DFT results

Crystal & Space group & Method & Energy above the convex hull [meV/atom] & Crystal binding energy relative to isolated atoms [eV/atom] & Density of states at the Fermi level [per eV per atom] & γ$_{band}$ [mJ/(mol K²)] & Volumetric mass density [g cm⁻³] \\
\hline
MgCa$_{4}$B$_{3}$N$_{6}$ & Im$\bar{3}$m & r²SCAN & 33 & 5.35 & 0.57 & 18.8 & 2.78 \\